Simulation summary

| Compound | Space group | Theory | Result |
|---|---|---|---|
| Cu$_2$V$_2$O$_7$ | C2/c | r²SCAN+U | principal EFG component V$_{zz}$ at the Cu site -8.77 ×10²¹ V/m²; quadrupole asymmetry parameter for copper 0.24; absolute value of eQV_zz/h at the copper nucleus 46.7 MHz; Cu NQR frequency ν$_{NQR}$ (highest line) 23.6 MHz; principal EFG component V$_{zz}$ at the V site -5.04 ×10²¹ V/m²; quadrupole asymmetry parameter for vanadium 0.72 |
| Sr2GaSbO6 | I4/m | DFT (r2SCAN) | principal EFG component V$_{zz}$ at the Sr site -3.17 ×10²¹ V/m²; quadrupole asymmetry parameter for strontium 0.00; absolute value of eQV_zz/h at the strontium nucleus 23.4 MHz; Sr NQR frequency ν$_{NQR}$ (highest line) 3.90 MHz; principal EFG component V$_{zz}$ at the Ga site 1.45 ×10²¹ V/m²; quadrupole asymmetry parameter for gallium 0.00 |
| Ga$_5$P$_3$Te$_2$S | Pmm2 | DFT (r2SCAN) | principal EFG component V$_{zz}$ at the Te site -23.7 ×10²¹ V/m²; quadrupole asymmetry parameter for tellurium 0.45; principal EFG component V$_{zz}$ at the S site -14.3 ×10²¹ V/m²; quadrupole asymmetry parameter for sulfur 0.85; absolute value of eQV_zz/h at the sulfur nucleus 24.0 MHz; S NQR frequency ν$_{NQR}$ (highest line) 13.4 MHz |
| Ti$_2$FeNiPd$_2$Al$_2$ | P$\bar{4}$m2 | DFT (r2SCAN) | principal EFG component V$_{zz}$ at the Ti site -0.77 ×10²¹ V/m²; quadrupole asymmetry parameter for titanium 0.87; absolute value of eQV_zz/h at the titanium nucleus 4.58 MHz; Ti NQR frequency ν$_{NQR}$ (highest line) 0.901 MHz; principal EFG component V$_{zz}$ at the Fe site -0.09 ×10²¹ V/m²; quadrupole asymmetry parameter for iron 0.00 |
| Hf$_3$Mn$_2$Si$_4$ | C2/m | DFT (r2SCAN) | principal EFG component V$_{zz}$ at the Mn site -2.34 ×10²¹ V/m²; quadrupole asymmetry parameter for manganese 1; absolute value of eQV_zz/h at the manganese nucleus 18.6 MHz; Mn NQR frequency ν$_{NQR}$ (highest line) 4.94 MHz |
| Hf$_2$Fe$_3$Ga$_4$ | Fmmm | DFT (r2SCAN) | principal EFG component V$_{zz}$ at the Hf site -5.58 ×10²¹ V/m²; quadrupole asymmetry parameter for hafnium 0.35; absolute value of eQV_zz/h at the hafnium nucleus 455 MHz; Hf NQR frequency ν$_{NQR}$ (highest line) 96.2 MHz; principal EFG component V$_{zz}$ at the Ga site -7.21 ×10²¹ V/m²; quadrupole asymmetry parameter for gallium 0.60 |
| Tl$_3$Bi$_2$InS$_6$ | C2/m | r²SCAN+rVV10 | principal EFG component V$_{zz}$ at the Bi site 3.05 ×10²¹ V/m²; quadrupole asymmetry parameter for bismuth 0.17; absolute value of eQV_zz/h at the bismuth nucleus 31.1 MHz; Bi NQR frequency ν$_{NQR}$ (highest line) 5.18 MHz; principal EFG component V$_{zz}$ at the In site 2.46 ×10²¹ V/m²; quadrupole asymmetry parameter for indium 0.47 |
| Ba2MnGaTe5 | Cmc2_1 | r²SCAN+rVV10 | principal EFG component V$_{zz}$ at the Mn site 1.94 ×10²¹ V/m²; quadrupole asymmetry parameter for manganese 0.75; absolute value of eQV_zz/h at the manganese nucleus 15.5 MHz; Mn NQR frequency ν$_{NQR}$ (highest line) 4.26 MHz; principal EFG component V$_{zz}$ at the Ga site 3.22 ×10²¹ V/m²; quadrupole asymmetry parameter for gallium 0.69 |
| LaSc4Te6 | Cmcm | r²SCAN+rVV10 | principal EFG component V$_{zz}$ at the La site 11.1 ×10²¹ V/m²; quadrupole asymmetry parameter for lanthanum 0.86; absolute value of eQV_zz/h at the lanthanum nucleus 55.1 MHz; La NQR frequency ν$_{NQR}$ (highest line) 10.9 MHz |
| Mg$_5$ZnAl$_2$ | Cmcm | DFT (r2SCAN) | principal EFG component V$_{zz}$ at the Zn site 2.27 ×10²¹ V/m²; quadrupole asymmetry parameter for zinc 0.06; absolute value of eQV_zz/h at the zinc nucleus 6.70 MHz; Zn NQR frequency ν$_{NQR}$ (highest line) 2.01 MHz; principal EFG component V$_{zz}$ at the Al site -0.69 ×10²¹ V/m²; quadrupole asymmetry parameter for aluminum 0.77 |
| Y$_2$FeRhAl$_4$ | Amm2 | DFT (r2SCAN) | principal EFG component V$_{zz}$ at the Fe site -2.48 ×10²¹ V/m²; quadrupole asymmetry parameter for iron 0.04; principal EFG component V$_{zz}$ at the Rh site -1.76 ×10²¹ V/m²; quadrupole asymmetry parameter for rhodium 0.19 |
| TiTa$_2$Ir | P4$_2$/mmc | DFT (r2SCAN) | principal EFG component V$_{zz}$ at the Ti site 3.56 ×10²¹ V/m²; quadrupole asymmetry parameter for titanium 0.00; absolute value of eQV_zz/h at the titanium nucleus 21.2 MHz; Ti NQR frequency ν$_{NQR}$ (highest line) 4.55 MHz; principal EFG component V$_{zz}$ at the Ta site 19.6 ×10²¹ V/m²; quadrupole asymmetry parameter for tantalum 0.25 |
| Tl2PbGeBr6 | P21/c | r²SCAN+rVV10 | principal EFG component V$_{zz}$ at the Tl site -4.18 ×10²¹ V/m²; quadrupole asymmetry parameter for thallium 0.29; principal EFG component V$_{zz}$ at the Pb site 2.80 ×10²¹ V/m²; quadrupole asymmetry parameter for lead 0.57; principal EFG component V$_{zz}$ at the Ge site 0.37 ×10²¹ V/m²; quadrupole asymmetry parameter for germanium 0.76 |
| Ta$_3$SnC$_2$ | P6$_3$/mmc | DFT (r2SCAN) | principal EFG component V$_{zz}$ at the Sn site -23.2 ×10²¹ V/m²; quadrupole asymmetry parameter for tin 0.00; principal EFG component V$_{zz}$ at the C site -0.04 ×10²¹ V/m² |
| TlPrTe$_2$ | R$\bar{3}$m | r²SCAN+rVV10 | principal EFG component V$_{zz}$ at the Tl site -1.99 ×10²¹ V/m²; quadrupole asymmetry parameter for thallium 0.00; principal EFG component V$_{zz}$ at the Te site 2.85 ×10²¹ V/m²; quadrupole asymmetry parameter for tellurium 0.00 |
| CaZnTi$_2$O$_6$ | C2/c | DFT (r2SCAN) | principal EFG component V$_{zz}$ at the Ca site 3.58 ×10²¹ V/m²; quadrupole asymmetry parameter for calcium 0.44; absolute value of eQV_zz/h at the calcium nucleus 3.54 MHz; Ca NQR frequency ν$_{NQR}$ (highest line) 0.743 MHz; principal EFG component V$_{zz}$ at the Zn site -6.11 ×10²¹ V/m²; quadrupole asymmetry parameter for zinc 0.03 |